[PET-OMATPES (a learned potential that was trained on r2SCAN), at its own relaxed structure and not DFT's] MoPt (Pmma, orthorhombic): unit cell volume (Z = 2) = 60.64 Å³
[HSE] ordered MgTe0.25Se0.75 (Pm-3m, cubic): cell volume V = 175.4 Å³, number of atoms in the cell = 8
[r2SCAN+rVV10] Y4In2O (I4/mmm, tetragonal): cell volume (14 atoms) = 348.9 Å³, volume per atom = 24.92 Å³
[r²SCAN] Pr2ONI (I-4m2): cell volume = 244.2 Å³, number of formula units Z = 2
[r²SCAN] Pa2SiO7 (I222, orthorhombic): conventional cell volume = 290.2 Å³, number of atoms in the cell = 20, volume per atom = 14.51 Å³
[GGA-PBEsol] LiAg2F4 (Fd-3m): volume of the unit cell (56 atoms) = 763.5 Å³
[SevenNet-0 (machine-learned potential)] CaAu2P4 (I4/mmm, tetragonal) (remark: doubtful: it relaxed to a cell whose proportions differ from the given one's by over 8%): unit cell volume (Z = 2) = 296.5 Å³, volume per atom = 21.18 Å³
[r2SCANh] Rb2Ba5MgFe4W2O19 (P63mc): unit cell volume = 966.2 Å³, number of atoms in the cell = 66, volume per atom = 14.64 Å³
[GGA-PBEsol] Ca2IrPdZn (Cm, monoclinic): cell volume V = 201.2 Å³, number of formula units Z = 2
[PET-OMAD-S+D3(BJ) (machine-learned potential)] Al3GaNPAs2 (Cm, monoclinic): unit cell volume = 287.4 Å³, number of atoms in the cell = 16, volume per atom = 17.96 Å³
[LDA] Cs3KI4 (Cmmm, orthorhombic): unit cell volume = 756.4 Å³, number of formula units Z = 2, volume per atom = 47.27 Å³
[r²SCAN] AlZrTe (P4/nmm, tetragonal): volume of the unit cell = 134.8 Å³, number of formula units Z = 2
[HISS] HfWGa (Imma, orthorhombic): unit cell volume = 208.0 Å³, number of formula units Z = 4
[r²SCAN] BiGaO3 (Pnma, orthorhombic): unit-cell volume = 233.4 Å³, number of atoms in the cell = 20
[GGA-PBEsol] Lu6IrO12 (R-3, rhombohedral): unit cell volume (hexagonal axes, Z = 3) = 716.3 Å³
[r²SCAN] LiCoSi2O6 (R3, rhombohedral): conventional cell volume (hexagonal axes, 30 atoms) = 236.5 Å³, volume per atom = 7.883 Å³